First-principles data

Formula & Space group & System & Functional & Result \\
\hline
diantimony triselenide & Fdd2, orthorhombic & p-type carriers & HSE06 + spin-orbit coupling & S (300 K, doping 1e+18 cm⁻³) 379 uV/K; S (300 K, doping 1e+19 cm⁻³) 199 uV/K; S (300 K, doping 1e+20 cm⁻³) 96 uV/K; S (300 K, doping 1e+21 cm⁻³) 48 uV/K \\
LaAg3Se3 & R-3 & holes & r²SCAN + spin-orbit coupling & S (300 K, doping 1e+18 cm⁻³) 427 uV/K; S (300 K, doping 1e+19 cm⁻³) 242 uV/K; S (300 K, doping 1e+20 cm⁻³) 124 uV/K; S (300 K, doping 1e+21 cm⁻³) 69 uV/K \\
ZnBaGe & P6_3/mmc, hexagonal & p-type carriers & HSE06 + spin-orbit coupling & S (300 K, doping 1e+18 cm⁻³) -2 uV/K; S (300 K, doping 1e+19 cm⁻³) -2 uV/K; S (300 K, doping 1e+21 cm⁻³) 12 uV/K \\
ceria (ceric oxide) & - & p-type carriers & r²SCAN + spin-orbit coupling & S (300 K, doping 1e+18 cm⁻³) 762 uV/K; S (300 K, doping 1e+19 cm⁻³) 564 uV/K; S (300 K, doping 1e+20 cm⁻³) 367 uV/K; S (300 K, doping 1e+21 cm⁻³) 180 uV/K \\